A C substitutional on N (CN) in LiN₃ (C2/m) (2d (0, 0.5, 0.5), μ_i fixed by equilibrium with the decomposition products) was studied in r2SCAN with HSE06 band edges (remark: further charges may be stable), where its defect formation enthalpy with the Fermi energy at midgap equals 1.41 eV.
Within r2SCAN with HSE06 band edges, Sm on Nd's site in Nd(SO4)(OH) (P21/c) (in the growth that favours it most) (remark: further charges may be stable) is found to have a defect formation enthalpy with the Fermi energy at midgap of 0.06 eV.
A Be substitutional on B (BeB) in Cu₂AlBS₄ (I-4) (growth conditions giving the lowest defect formation energy) was studied in r2SCAN with HSE06 band edges (remark: further charges may be stable), where its defect formation enthalpy with the Fermi energy at midgap equals -0.29 eV.
Within r2SCAN with HSE06 band edges, a Hg antisite on the Ag site (HgAg) in Ag₂HgSiS₄ (I-42m) (growth conditions giving the lowest defect formation energy) is found to have a defect formation enthalpy with the Fermi energy at midgap of 0.14 eV.
Within r2SCAN+rVV10 with HSE06 band edges, an O substitutional on I (OI) in TaTe₄I (P-1) (atomic chemical potentials pinned by the products of host decomposition) (remark: further charges may be stable) is found to have a defect formation enthalpy with the Fermi energy at midgap of 3.90 eV.
An Y substitutional on Cd (YCd) in CdInAsS (R3m) (growth conditions giving the lowest defect formation energy) was studied in r2SCAN+rVV10 with HSE06 band edges, where its defect formation enthalpy with the Fermi energy at midgap equals 1.04 eV.
Within r2SCAN with HSE06 band edges, interstitial Zn (Znᵢ) in AgZnPO₄ (P2₁) (atomic chemical potentials pinned by the products of host decomposition) (remark: further charges may be stable) is found to have a defect formation enthalpy with the Fermi energy at midgap of 2.49 eV.
Within r2SCAN with HSE06 band edges, P vacancy in Na2Ge3P3 (C2/m) (site 4i at 0.25 0 0.8, in the growth that favours it most) is found to have a defect formation enthalpy with the Fermi energy at midgap of 1.50 eV.
Within r2SCAN with HSE06 band edges, a Li substitutional on Mg (LiMg) in Mg₂CdO₃ (P-3m1) (growth conditions giving the lowest defect formation energy) (remark: further charges may be stable) is found to have a defect formation enthalpy with the Fermi energy at midgap of 0.50 eV.
Within r2SCAN with HSE06 band edges, interstitial H in CaPt3O6 (Cmmm) (in the growth that favours it most) (remark: further charges may be stable) is found to have a defect formation enthalpy with the Fermi energy at midgap of 0.94 eV.
A Te vacancy (VTe) in MoTe₂ (P-6m2) (Wyckoff site 2h, x = 1/3, y = 2/3, z = 0.06, optimal growth conditions for forming this defect) was studied in r2SCAN+rVV10 with HSE06 band edges, where its defect formation enthalpy with the Fermi energy at midgap equals 2.48 eV.
A C substitutional on P (CP) in chalcopyrite MgGeP₂ (growth conditions giving the lowest defect formation energy) was studied in r2SCAN with HSE06 band edges, where its defect formation enthalpy with the Fermi energy at midgap equals 2.37 eV.
In on Cu's site in chalcopyrite CuInS2 (I-42d) (in the growth that favours it most) was studied in r2SCAN with HSE06 band edges (remark: further charges may be stable), where its defect formation enthalpy with the Fermi energy at midgap equals 0.48 eV.
Within r2SCAN+rVV10 with HSE06 band edges, an I substitutional on Te (ITe) in CdBeTe₂ (I-42d) (growth conditions giving the lowest defect formation energy) is found to have a defect formation enthalpy with the Fermi energy at midgap of 1.01 eV.
Within r2SCAN with HSE06 band edges, interstitial H in RuGa3 (P42/mnm) (in the growth that favours it most) is found to have a defect formation enthalpy with the Fermi energy at midgap of 1.08 eV.
A Li substitutional on Mg (LiMg) in alpha-Mg₂SiO₄ (Wyckoff position 4a at (0, 0, 0), chemical potentials most favourable to the defect) was studied in r2SCAN with HSE06 band edges (remark: further charges may be stable), where its defect formation enthalpy with the Fermi energy at midgap equals -0.06 eV.